DFT results

With PBE, we obtain for fluorite CdF2 (space group #225) a unit-cell volume (12 atoms) of 165.6 Å³ and a volume per atom of 13.80 Å³. With MACE-MPA-0 (machine-learned potential), we obtain for RhCo (space group #12) a volume of the conventional unit cell of 103.0 Å³ and a number of formula units Z of 4. With PBEsol, we obtain for InAu2Sb (space group #6) a unit cell volume (Z = 1) of 85.51 Å³. With WC, we obtain for Ga2ScAlO6 (space group #146) a unit cell volume (hexagonal axes, 30 atoms) of 300.8 Å³ and a volume per atom of 10.03 Å³. With r2SCAN, we obtain for GdNi2Sn (space group #225) a unit-cell volume (16 atoms) of 271.8 Å³. With MACE-MPA-0+D3(BJ) (machine-learned potential), we obtain for C4H6Cl10Ge4 (space group #2) a conventional cell volume of 497.1 Å³ and a number of formula units Z of 1. Calculations on VTiC2 (space group #187) with PET-OMat-S (machine-learned potential) yield a cell volume of 45.53 Å³ and a number of formula units Z of 1. Calculations on Ag5As (space group R32) with PBEsol yield a conventional cell volume (hexagonal axes) of 305.2 Å³, a number of atoms in the cell of 18 and a volume per atom of 16.95 Å³. Calculations on Yb4Mg3Ga (space group #229) with r2SCAN yield a volume of the conventional unit cell of 425.6 Å³, a number of formula units Z of 2 and a volume per atom of 26.60 Å³. Calculations on Nb5Sb (space group #65) with optB88-vdW yield a cell volume of 226.8 Å³, a number of atoms in the cell of 12 and a volume per atom of 18.90 Å³. Calculations on Cd3S2Se (space group I-4m2) with SCAN yield a cell volume V of 315.9 Å³ and a number of formula units Z of 2. With SevenNet-0+D3(BJ) (machine-learned potential), we obtain for SnSi6C7 (space group R3m) a volume of the unit cell (hexagonal axes) of 465.0 Å³ and a number of atoms in the cell of 42.